Task: estimate the r2SCAN+rVV10 with HSE06 band edges result for a Bi vacancy defect in alpha-Bi₂O₂(SeO₃) (on the 4c site with fractional coordinates (0.38, 0.25, 0.47)) (remark: further charges may be stable).
Answer: trap level E_t − E_v (0/1+) 0.72 eV, trap depth E_c − E_t (0/1+) 3.33 eV, trap level E_t − E_v (3-/0) 1.25 eV and trap depth E_c − E_t (3-/0) 2.81 eV

Task: estimate the r2SCAN meta-GGA result for Y₅PS₅ (C2/m).
Answer: E_f -2.31 eV/atom

Task: estimate the r2SCAN with HSE06 band edges result for Cl at the S position in HfS₂ (Fd3̄m) (in the growth regime where the defect forms most readily) (remark: Its formation energy is below zero at every Fermi level, so either the crystal takes up this defect in bulk, or a competing phase that would limit it isn't listed).
Answer: formation energy with the Fermi level at midgap -0.88 eV

Task: estimate the r2SCAN meta-GGA result for a (110)-oriented surface of Zr₂(BO₄)(PO₄) (I4̄).
Answer: E_surf 0.85 J m-2

Q: What does SCAN+rVV10 give for Mn₂O₃ (R3̄) (biaxially strained by -2% in the (0001) plane)?
A: The net spin moment is 1.60 μ_B/atom.

Task: estimate the r2SCAN meta-GGA result for HfCoRhZn (F4̄3m).
Answer: Co-site μ_spin magnitude (incl. SOC) 1.07 μB

Q: What does r2SCAN+rVV10 give for Rb₄Ge(P₂S₆)₂ (C2/c)?
A: The E_f is -0.81 eV/atom.

Task: estimate the r2SCAN+rVV10 result for K2Ca7 (P-3m1).
Answer: density 1.41 g/cm³, energy above the lowest-energy combination of other phases 45 meV atom⁻¹, atomisation energy per atom 1.88 eV/atom and electronic DOS g(E_F) 1.10 per eV per atom